formula  functional  maximum Gamma-point phonon wavenumber with the LO-TO correction [1/cm]
pyrochlore Nd₂Zr₂O₇  r2SCAN+D4  757